[r²SCAN+D4] ThNI in P4/nmm: crystallographic density Dx = 7.80 g/cm3, decomposition energy ΔEd (compound minus competing phases) = -368 meV atom⁻¹
[r2SCAN] Ta2Ti3N6 in I-4m2: crystallographic density Dx = 8.93 g/cm3, cohesive energy Ec = 6.93 eV per atom, N(EF) = 0.21 per eV per atom
[r2SCAN] Be5Pd in P63mc: crystallographic density Dx = 4.72 g/cm3, cohesive energy Ec = 4.15 eV per atom, N(EF) = 0.047 per eV per atom [experiment: Be5Pd (phase not stated): density 4.67 g/cm³ (X-ray density)]
[r2SCAN] CuF3 in Pm-3m: crystallographic density Dx = 3.88 g/cm3, decomposition energy ΔEd (compound minus competing phases) = 48 meV atom⁻¹, cohesive energy Ec = 3.25 eV per atom
[r2SCAN] KAuF6 in R-3: crystallographic density Dx = 4.98 g/cm3, cohesive energy Ec = 2.89 eV per atom
[PBEsol] TlAgSe2 in I-42d: crystallographic density Dx = 6.871 g/cm3, mean NN distance = 2.619 angstrom, lattice parameter a = 6.096 angstrom, length of lattice vector c = 12.23 angstrom, ⟨dNN⟩ (Ag site, 4-fold coordination) = 2.594 angstrom
[PBEsol] CoRuSi2 in P4/mmm: crystallographic density Dx = 7.860 g/cm3, mean NN distance = 2.434 angstrom, lattice parameter a = 2.875 angstrom, length of lattice vector c = 5.525 angstrom, ⟨dNN⟩ (Si site, 14-fold coordination) = 2.621 angstrom
[r2SCAN] SnPdRh2 in Fm-3m: crystallographic density Dx = 11.55 g/cm3, decomposition energy ΔEd (compound minus competing phases) = 83 meV atom⁻¹, cohesive energy Ec = 4.83 eV per atom, N(EF) = 1.21 per eV per atom
[r²SCAN+rVV10] (C4H4N2)(I2) in P-1: crystallographic density Dx = 2.81 g/cm3, decomposition energy ΔEd (compound minus competing phases) = 348 meV atom⁻¹, cohesive energy Ec = 4.30 eV per atom
[r2SCAN] RuTcTi2 in P4/mmm: crystallographic density Dx = 8.38 g/cm3, decomposition energy ΔEd (compound minus competing phases) = 10 meV atom⁻¹, cohesive energy Ec = 6.17 eV per atom, N(EF) = 0.59 per eV per atom
[r²SCAN+U] PdFeTeO6 in P312: crystallographic density Dx = 6.27 g/cm3, decomposition energy ΔEd (compound minus competing phases) = 66 meV atom⁻¹
[r2SCAN] K2S2O5 in P21/m: crystallographic density Dx = 2.34 g/cm3, decomposition energy ΔEd (compound minus competing phases) = 104 meV atom⁻¹, cohesive energy Ec = 4.12 eV per atom [experiment: density 2.34 g/cm³ (K0_1 type)]
[r2SCAN] ZnLi2SiO4 in Cmc21: crystallographic density Dx = 3.52 g/cm3, decomposition energy ΔEd (compound minus competing phases) = 14 meV atom⁻¹, cohesive energy Ec = 5.07 eV per atom
[r2SCAN] RbCsSe3 in Cmc21: crystallographic density Dx = 4.13 g/cm3, decomposition energy ΔEd (compound minus competing phases) = -4 meV atom⁻¹, cohesive energy Ec = 2.78 eV per atom
[r2SCAN] VNbFe2O6 in R3: crystallographic density Dx = 5.52 g/cm3, cohesive energy Ec = 5.97 eV per atom
[r2SCAN] Zr2PbGeO8 in I-42m: crystallographic density Dx = 7.16 g/cm3, decomposition energy ΔEd (compound minus competing phases) = 43 meV atom⁻¹, cohesive energy Ec = 5.93 eV per atom